Computed values

* TaNb3Ni2 [Fmm2, orthorhombic]: DFT-r2SCAN field gradient Vzz (Ta) -11.3 ×10²¹ V/m², field gradient's asymmetry (Ta) 0.64, quadrupole coupling size (Ta) 864 MHz, highest NQR line (Ta) 177 MHz, field gradient Vzz (Ni) 2.32 ×10²¹ V/m², field gradient's asymmetry (Ni) 0.05
* BaMgIn3 [I4mm, tetragonal]: DFT-r2SCAN field gradient Vzz (Ba) 1.89 ×10²¹ V/m², field gradient's asymmetry (Ba) 0.00, quadrupole coupling size (Ba) 10.8 MHz, highest NQR line (Ba) 5.39 MHz, field gradient Vzz (Mg) -0.81 ×10²¹ V/m², field gradient's asymmetry (Mg) 0.00
* dicobalt silicide (Co2Si) [Pbcm, orthorhombic]: DFT-r2SCAN field gradient Vzz (Si) -3.40 ×10²¹ V/m², field gradient's asymmetry (Si) 0.17
* Zn3GaO4 [I-42m, tetragonal]: DFT-r2SCAN field gradient Vzz (Ga) -0.10 ×10²¹ V/m², field gradient's asymmetry (Ga) 0.00, quadrupole coupling size (Ga) 0.415 MHz, highest NQR line (Ga) 0.207 MHz, field gradient Vzz (O) 2.80 ×10²¹ V/m², field gradient's asymmetry (O) 0.11
* Y5SbAs4 [I4/m, tetragonal]: r²SCAN+rVV10 field gradient Vzz (Sb) -2.85 ×10²¹ V/m², field gradient's asymmetry (Sb) 0.00, quadrupole coupling size (Sb) 37.4 MHz, highest NQR line (Sb) 11.2 MHz, field gradient Vzz (As) -1.43 ×10²¹ V/m², field gradient's asymmetry (As) 0.22
* HgZn(AsO4)(OH) [Pnma, orthorhombic]: DFT-r2SCAN field gradient Vzz (Zn) 3.45 ×10²¹ V/m², field gradient's asymmetry (Zn) 0.91, quadrupole coupling size (Zn) 10.2 MHz, highest NQR line (Zn) 2.73 MHz, field gradient Vzz (H) 3.74 ×10²¹ V/m², field gradient's asymmetry (H) 0.03
* MnH2Cl2 [C2/m, monoclinic]: r²SCAN+U+rVV10 field gradient Vzz (Mn) 0.78 ×10²¹ V/m², field gradient's asymmetry (Mn) 0.03, quadrupole coupling size (Mn) 6.21 MHz, highest NQR line (Mn) 1.86 MHz, field gradient Vzz (H) 3.26 ×10²¹ V/m², field gradient's asymmetry (H) 0.00
* La(SH)2Br [P21/m, monoclinic]: DFT-r2SCAN field gradient Vzz (La) 3.52 ×10²¹ V/m², field gradient's asymmetry (La) 0.71, quadrupole coupling size (La) 17.5 MHz, highest NQR line (La) 3.55 MHz, field gradient Vzz (Br) -6.43 ×10²¹ V/m², field gradient's asymmetry (Br) 0.83
* Ga3Bi [P4mm]: DFT-r2SCAN field gradient Vzz (Bi) 3.43 ×10²¹ V/m², field gradient's asymmetry (Bi) 0.00, quadrupole coupling size (Bi) 35.0 MHz, highest NQR line (Bi) 5.83 MHz
* Y2NiIr [P21/m, monoclinic]: DFT-r2SCAN field gradient Vzz (Ni) -2.52 ×10²¹ V/m², field gradient's asymmetry (Ni) 0.97, quadrupole coupling size (Ni) 9.87 MHz, highest NQR line (Ni) 5.65 MHz
* Y3Sc3ReTe2 [P-62m]: DFT-r2SCAN field gradient Vzz (Y) -7.56 ×10²¹ V/m², field gradient's asymmetry (Y) 0.33, field gradient Vzz (Sc) -2.34 ×10²¹ V/m², field gradient's asymmetry (Sc) 0.82, quadrupole coupling size (Sc) 12.5 MHz, highest NQR line (Sc) 2.48 MHz
* BaPd2InAl [P4/nmm]: DFT-r2SCAN field gradient Vzz (Ba) 2.13 ×10²¹ V/m², field gradient's asymmetry (Ba) 0.00, quadrupole coupling size (Ba) 12.2 MHz, highest NQR line (Ba) 6.08 MHz, field gradient Vzz (In) -0.79 ×10²¹ V/m², field gradient's asymmetry (In) 0.00
* Au3BiSb [P-1, triclinic]: DFT-r2SCAN field gradient Vzz (Bi) 27.1 ×10²¹ V/m², field gradient's asymmetry (Bi) 0.30, quadrupole coupling size (Bi) 277 MHz, highest NQR line (Bi) 45.8 MHz
* Cu2FeGa [P4/mmm, tetragonal]: DFT-r2SCAN field gradient Vzz (Ga) 5.06 ×10²¹ V/m², field gradient's asymmetry (Ga) 0.00, quadrupole coupling size (Ga) 20.9 MHz, highest NQR line (Ga) 10.5 MHz
* Rb4RhSbBr12 [P4/mmm]: r²SCAN+rVV10 field gradient Vzz (Rb) -1.12 ×10²¹ V/m², field gradient's asymmetry (Rb) 0.44, quadrupole coupling size (Rb) 3.61 MHz, highest NQR line (Rb) 1.86 MHz, field gradient Vzz (Sb) 0.06 ×10²¹ V/m², field gradient's asymmetry (Sb) 0.00
* RbV2SbO8 [Pnma]: DFT-r2SCAN field gradient Vzz (Rb) 2.36 ×10²¹ V/m², field gradient's asymmetry (Rb) 0.44, quadrupole coupling size (Rb) 7.60 MHz, highest NQR line (Rb) 3.92 MHz, field gradient Vzz (Sb) 1.49 ×10²¹ V/m², field gradient's asymmetry (Sb) 0.42
* NiRhAl2 [Pmma, orthorhombic]: DFT-r2SCAN field gradient Vzz (Ni) 0.71 ×10²¹ V/m², field gradient's asymmetry (Ni) 0.77, quadrupole coupling size (Ni) 2.79 MHz, highest NQR line (Ni) 1.52 MHz, field gradient Vzz (Rh) 1.27 ×10²¹ V/m², field gradient's asymmetry (Rh) 0.57
* Rh2GaSi [P4/mmm]: DFT-r2SCAN field gradient Vzz (Si) -1.17 ×10²¹ V/m², field gradient's asymmetry (Si) 0.00
* Y6As2P3Se [C2/m, monoclinic]: DFT-r2SCAN field gradient Vzz (As) 0.43 ×10²¹ V/m², field gradient's asymmetry (As) 0.93, quadrupole coupling size (As) 3.25 MHz, highest NQR line (As) 1.84 MHz, field gradient Vzz (Se) -1.40 ×10²¹ V/m², field gradient's asymmetry (Se) 0.00
* Ca2Cu3Zn2 [C2/m]: DFT-r2SCAN field gradient Vzz (Ca) -2.44 ×10²¹ V/m², field gradient's asymmetry (Ca) 0.89, quadrupole coupling size (Ca) 2.40 MHz, highest NQR line (Ca) 0.472 MHz, field gradient Vzz (Zn) 6.70 ×10²¹ V/m², field gradient's asymmetry (Zn) 0.07
* CrO(PO4) [Cc, monoclinic]: r²SCAN+U field gradient Vzz (Cr) 11.6 ×10²¹ V/m², field gradient's asymmetry (Cr) 0.17, quadrupole coupling size (Cr) 42.0 MHz, highest NQR line (Cr) 21.1 MHz, field gradient Vzz (P) 0.91 ×10²¹ V/m², field gradient's asymmetry (P) 0.75
* Ca5Ga2Sn [I4/mcm]: DFT-r2SCAN field gradient Vzz (Ga) -5.14 ×10²¹ V/m², field gradient's asymmetry (Ga) 0.84, quadrupole coupling size (Ga) 21.2 MHz, highest NQR line (Ga) 11.8 MHz, field gradient Vzz (Sn) -1.52 ×10²¹ V/m², field gradient's asymmetry (Sn) 0.00
* Eu(BF4)2 [C2/m, monoclinic]: DFT-r2SCAN field gradient Vzz (Eu) -13.7 ×10²¹ V/m², field gradient's asymmetry (Eu) 0.71, quadrupole coupling size (Eu) 299 MHz, highest NQR line (Eu) 83.0 MHz, field gradient Vzz (B) 0.097 ×10²¹ V/m², field gradient's asymmetry (B) 0.88
* YTaIr2Sb2 [Pmn21, orthorhombic]: DFT-r2SCAN field gradient Vzz (Y) -2.28 ×10²¹ V/m², field gradient's asymmetry (Y) 0.41, field gradient Vzz (Ta) 2.74 ×10²¹ V/m², quadrupole coupling size (Ta) 210 MHz, highest NQR line (Ta) 44.3 MHz